orthorhombic Ga$_{4}$CrGe [Pnnm, #58]; DFT-r2SCAN; net moment: 0.00 μB/formula unit
trigonal Gd$_{2}$CF$_{2}$ [P$\bar{3}$m1, #164]; DFT-r2SCAN; net moment: 0.00 μB/formula unit